{"compound": "Ru3 V1", "space_group": "No. 221", "method": "WC", "cell volume V (Z = 1) [Å³]": 53.38, "volume per atom [Å³]": 13.34}
{"compound": "Hf1 Nb1 S8 Sn2", "space_group": "No. 6", "method": "r2SCAN+D3(BJ)", "volume of the unit cell [Å³]": 265.1, "number of atoms in the cell": 12}
{"compound": "Fr2 I6 Th1", "space_group": "No. 164", "method": "HSE", "unit cell volume (9 atoms) [Å³]": 466.6, "volume per atom [Å³]": 51.84}
{"compound": "In1 Lu3 Ru2", "space_group": "No. 123", "method": "PET-MAD-S 1.6 (machine-learned potential)", "unit cell volume [Å³]": 120.6, "number of formula units Z": 1, "volume per atom [Å³]": 20.10}
{"compound": "Pd1 Sm1 Zn1", "space_group": "No. 189", "method": "r²SCAN", "cell volume [Å³]": 187.9, "number of formula units Z": 3, "volume per atom [Å³]": 20.88}
{"compound": "Cs1 F6 Na1 Pb1", "space_group": "No. 149", "method": "r²SCAN", "volume of the unit cell [Å³]": 192.2, "number of atoms in the cell": 9}
{"compound": "In2MoO6", "space_group": "P42/mnm", "method": "r²SCAN", "cell volume [Å³]": 221.4, "number of atoms in the cell": 18}
{"compound": "NiAs-type BeTe", "space_group": "P63/mmc", "method": "MACE-MPA-0 (machine-learned potential)", "volume of the unit cell (4 atoms) [Å³]": 75.51, "volume per atom [Å³]": 18.88}
{"compound": "SiO2", "space_group": "Pccn", "method": "rigid-ion Morse (force field)", "unit-cell volume (24 atoms) [Å³]": 327.8}
{"compound": "Au1 Pt1 Sn2 Sr1", "space_group": "No. 129", "method": "PET-OMAD-S (machine-learned potential)", "unit cell volume [Å³]": 234.6, "number of atoms in the cell": 10}
{"compound": "Ge1 In3 Sb1 Se7", "space_group": "No. 156", "method": "rev-vdW-DF2", "conventional cell volume [Å³]": 304.5, "number of formula units Z": 1}
{"compound": "BST50 (BaSrTi2O6)", "space_group": "No. 160", "method": "GGA-PBEsol", "unit cell volume (hexagonal axes, 30 atoms) [Å³]": 370.4}